Computed values

Mg6SeS5 (space group No. 12) by HSE06 -> volume of the conventional unit cell (Z = 2) 432.0 Å³
Al3Cr4Nb (space group No. 123) by r2SCAN -> volume of the conventional unit cell 115.3 Å³, number of formula units Z 1
CSi7 (space group No. 6) by GFN1-xTB (tight binding) -> volume of the conventional unit cell 151.4 Å³, number of atoms in the cell 8
C12H12Cl2CoN2 (space group P-1) by r2SCAN+rVV10 -> volume of the conventional unit cell (Z = 2) 620.0 Å³
BaPd5As3 (space group Cmcm) by r2SCAN -> volume of the conventional unit cell (Z = 4) 683.3 Å³
Ga2Fe3Hf3Si (space group No. 189) by r2SCAN -> volume of the conventional unit cell 138.8 Å³, number of formula units Z 1, volume per atom 15.42 Å³
CuGePS (space group No. 160) by r2SCAN+rVV10 -> volume of the conventional unit cell (hexagonal axes, 12 atoms) 222.1 Å³
CuV3Ti2 (space group No. 166) by MACE-MPA-0 (machine-learned potential) -> volume of the conventional unit cell (hexagonal axes, Z = 3) 261.9 Å³
MoRu2AlN4 (space group No. 156) by MACE-MPA-0 (machine-learned potential) -> volume of the conventional unit cell 77.09 Å³, number of atoms in the cell 8
ZnCuSrAs2 (space group No. 5) by r2SCAN -> volume of the conventional unit cell 615.5 Å³, number of formula units Z 6, volume per atom 20.52 Å³
rhombohedral chromium sesquiselenide (space group No. 148) by PBEsol -> volume of the conventional unit cell (hexagonal axes) 579.5 Å³, number of formula units Z 6
Sc2ZrTiIn2 (space group P-3m1) by PBEsol -> volume of the conventional unit cell 126.0 Å³, number of atoms in the cell 6, volume per atom 21.01 Å³
Sr4Mn4O11 (space group Amm2) by r2SCAN -> volume of the conventional unit cell (38 atoms) 471.2 Å³
LaCsTe4 (space group No. 125) by r2SCAN+rVV10 -> volume of the conventional unit cell (12 atoms) 471.6 Å³
VNbO3F (space group No. 9) by r2SCAN+U -> volume of the conventional unit cell (24 atoms) 283.9 Å³
Al4GaAs2Sb3 (space group No. 119) by r2SCAN -> volume of the conventional unit cell 534.1 Å³, number of formula units Z 2
ScGe2NbO6 (space group No. 38) by LDA -> volume of the conventional unit cell (20 atoms) 256.7 Å³
Mg4CsSbTe3 (space group No. 4) by optB86b-vdW -> volume of the conventional unit cell (18 atoms) 620.1 Å³
Ba5Rb2F12 (space group No. 166) by r2SCAN+rVV10 -> volume of the conventional unit cell (hexagonal axes, Z = 3) 1178 Å³
Ge3N2P2 (space group No. 11) by PET-OMat-S (machine-learned potential) -> volume of the conventional unit cell 241.9 Å³, number of atoms in the cell 14
BeP2O6 (space group C2/m) by r2SCAN+rVV10 -> volume of the conventional unit cell (Z = 8) 1102 Å³
FeCo3O6 (space group No. 146) by PBE -> volume of the conventional unit cell (hexagonal axes) 261.3 Å³, number of formula units Z 3, volume per atom 8.710 Å³
Be4NaAs3 (space group No. 166) by PET-MAD-S 1.6 (machine-learned potential) -> volume of the conventional unit cell (hexagonal axes) 378.2 Å³, number of formula units Z 3
ZnAg2Cl6 (space group No. 12) by r2SCAN+rVV10 -> volume of the conventional unit cell 412.0 Å³, number of atoms in the cell 18